DFT results

Compound	Space group	Functional	Longest distance from Al to its first shell of neighbours [Å]
Fe$_5$Al$_6$	Immm, #71	PBEsol	3.167